Computed values

At the r2SCAN+U, quasi-harmonic to first order, at constant pressure, with the electrons' part, if any level, Mn3Al8O18 (R-3) shows a heat capacity at constant pressure at 300 K (r2SCAN+U) of 478 J/(mol K).